Computed values

We ran r²SCAN on monoclinic TiAg5Hg in #11 and found that its heat of formation is 0.03 eV per atom.
When monoclinic TaNb11Si11B in #8 is calculated with r²SCAN, the heat of formation is -0.59 eV per atom.
When RbNiNp2S4 in Cmcm is calculated with r²SCAN, the heat of formation is -1.72 eV per atom.
We ran r2SCAN+rVV10 on triclinic C7H20ClO2PSi2 in #2 and found that its heat of formation is -0.43 eV per atom.
We ran RPA@r2SCAN on cubic PtCuAgSb in #216 and found that its heat of formation is -0.05 eV per atom.
We ran r²SCAN on cubic NaLi3Zn4F12 in #204 and found that its heat of formation is -2.78 eV per atom.
We ran r²SCAN on monoclinic Rb3NbF7 in #8 and found that its heat of formation is -3.18 eV per atom.
We ran r²SCAN on hexagonal NdCrGe3 in #194 and found that its heat of formation is -0.44 eV per atom.